Calculated properties

## rhombohedral SnTiC2 (R-3m)
SevenNet-l3i5 (machine-learned potential) results
conventional cell volume (hexagonal axes, Z = 3): 140.9 Å³
volume per atom: 11.74 Å³

## orthorhombic Cu4MgO3 (Ima2)
r2SCAN results
conventional cell volume: 703.4 Å³
number of formula units Z: 8
volume per atom: 10.99 Å³

## monoclinic RbKAuP (P2_1/m)
PET-OMat-S (machine-learned potential) results
conventional cell volume: 250.3 Å³
number of atoms in the cell: 8

## CsLi(N3)2 (P21/c)
r2SCAN+rVV10 results
conventional cell volume: 565.8 Å³
number of formula units Z: 4

## orthorhombic chromous chloride (Pnnm)
optB86b-vdW results
conventional cell volume (6 atoms): 131.2 Å³

## hexagonal PtAl3 (P6_3/mmc)
rSCAN results
conventional cell volume: 125.9 Å³
number of formula units Z: 2

## rhombohedral NiCu4Al2 (R-3m)
PBEsol results
conventional cell volume (hexagonal axes): 254.5 Å³
number of atoms in the cell: 21
volume per atom: 12.12 Å³

## monoclinic Cd2Zn6SeSTe6 (Cm)
PBEsol results
conventional cell volume: 881.4 Å³
number of atoms in the cell: 32
volume per atom: 27.54 Å³

## monoclinic TaNb (P2_1/m)
optB86b-vdW results
conventional cell volume: 71.37 Å³
number of atoms in the cell: 4

## ZnCdAl (P4mm)
PBE results
conventional cell volume: 57.32 Å³
number of atoms in the cell: 3

## HfTi2SnS8 (P3m1)
r2SCAN+rVV10 results
conventional cell volume (12 atoms): 256.0 Å³
volume per atom: 21.33 Å³

## tetragonal ScAlN2 (P-4m2)
PBE results
conventional cell volume: 50.31 Å³
number of atoms in the cell: 4
volume per atom: 12.58 Å³

## cubic Au2Sn (Fm-3m)
BLYP results
conventional cell volume (Z = 4): 301.5 Å³

## gallium antimonide
LAK results
conventional cell volume (8 atoms): 245.0 Å³
volume per atom: 30.63 Å³

## monoclinic Cu3Ni3Sn2 (Pm)
PBEsol results
conventional cell volume: 104.2 Å³
number of atoms in the cell: 8
volume per atom: 13.03 Å³

## monoclinic Fe3NiB4 (Cm)
MACE-MPA-0 (machine-learned potential) results
conventional cell volume (Z = 2): 125.4 Å³

## monoclinic ZrSi2N4 (Pm)
PET-MAD-S 1.6 (machine-learned potential) results
conventional cell volume: 170.2 Å³
number of atoms in the cell: 14

## L12 ScPd3 (Pm-3m)
LDA+SOC results
conventional cell volume: 59.65 Å³
number of formula units Z: 1

## trigonal Ca2YSe3 (P-3m1)
HISS results
conventional cell volume (6 atoms): 150.3 Å³

## tetragonal Ta2Cu3 (I4/mmm)
r2SCAN results
conventional cell volume (Z = 2): 141.8 Å³

## monoclinic Bi2InSbSe6 (Cm)
PBE+D3(BJ) results
conventional cell volume (Z = 2): 541.5 Å³

## antiperovskite Tb3AlC
r2SCAN results
conventional cell volume (Z = 1): 118.0 Å³
volume per atom: 23.61 Å³

## zinc-blende germanium carbide (F-43m)
PET-OMat-S (machine-learned potential) results
conventional cell volume: 97.52 Å³
number of formula units Z: 4

## rock-salt TaC (Fm-3m)
PBE results
conventional cell volume (8 atoms): 89.61 Å³

## monoclinic Sr5N2Se2 (C2/m)
r2SCAN results
conventional cell volume: 478.4 Å³
number of atoms in the cell: 18

## rhombohedral TlDySe2 (R-3m)
r2SCAN+rVV10 results
conventional cell volume (hexagonal axes): 340.4 Å³
number of atoms in the cell: 12

## orthorhombic PbZnSSe (Pmm2)
PET-MAD-S 1.6 (machine-learned potential) results
conventional cell volume (Z = 1): 103.7 Å³
volume per atom: 25.93 Å³

## MoSSe (P-3m1)
GFN1-xTB (tight binding) results
remark: doubtful: it relaxed to a cell whose proportions differ from the given one's by over 8%
conventional cell volume (6 atoms): 114.7 Å³

## tetragonal indium bismuthide (I4/m)
LDA results
conventional cell volume (Z = 8): 459.0 Å³

## trigonal GaNbMoO7 (P-3)
r2SCAN+rVV10 results
conventional cell volume: 251.0 Å³
number of formula units Z: 2

## vacancy-ordered double perovskite rubidium hexabromotellurate
r2SCANh results
conventional cell volume (Z = 4): 1280 Å³

## TaNbP2 (Pc)
LDA results
conventional cell volume: 122.6 Å³
number of atoms in the cell: 8